Computed values

cubic AlMo2Sc [#216] by DFT-r2SCAN → ω_p 0.76 eV, square root of the mean-square Fermi velocity 3.66 ×10⁵ m/s, product of electrical resistivity ρ and carrier mean free path λ 350 ×10⁻¹⁶ Ω m²
tetragonal Al2ZnTi3 [#123] by DFT-r2SCAN → product of resistivity and electron mean free path along the least favourable axis 22.9 ×10⁻¹⁶ Ω m², charge-current spin polarization P_j 9 %
hexagonal Al2Pd3Ba [#191] by DFT-r2SCAN → EFG tensor eigenvalue V_zz for Ba 12.5 ×10²¹ V/m², Ba-site field-gradient asymmetry parameter 0.00, magnitude of the Ba quadrupole coupling constant 71.4 MHz, highest zero-field quadrupole resonance frequency of the Ba nuclei 35.7 MHz, EFG tensor eigenvalue V_zz for Pd 6.62 ×10²¹ V/m², Pd-site field-gradient asymmetry parameter 0.68
Ba2RhPdIn4 [Amm2] by DFT-r2SCAN → calculated E_gap 0.00 eV
NaCl-type lanthanum monoselenide by DFT-r2SCAN → resistivity temperature coefficient α at 300 K 0.35 % per K, electrical resistivity at 77 K 4.7 μΩ·cm, resistivity of a 8 nm nanowire along the most favorable of the three axes at 300 K 36 μΩ·cm, electronic mean free path λ at T = 300 K weighted by contribution to the current 5.5 nm, Drude momentum relaxation time at 300 K 7.1 fs, electronic thermal conductivity LσT at 300 K (Wiedemann–Franz) 32 W/(m·K)
Zr3N4 [Pnma], C on N's site, site 4c at 0.36 0.25 0.48 by DFT-HSE06 → (3+/1−) charge transition level above the VBM 0.51 eV, (3+/1−) charge transition level below the CBM 1.48 eV
monoclinic PtSrSb2 [#11] by r²SCAN+rVV10 → ω_p 4.26 eV, square root of the mean-square Fermi velocity 7.88 ×10⁵ m/s, product of electrical resistivity ρ and carrier mean free path λ 22.6 ×10⁻¹⁶ Ω m², minimum unscreened plasma frequency 2.52 eV, largest principal plasma frequency 5.43 eV, product of resistivity and electron mean free path along the most favourable axis 15.3 ×10⁻¹⁶ Ω m²
a-Ti0.3333O0.6667, lanthanum substituting for titanium (La_Ti), mean across sites by DFT-HSE06 (remark: this method failed its lab check; a learned potential made the glass) → (0/1−) charge transition level above the VBM 1.13 eV, (0/1−) charge transition level below the CBM 3.11 eV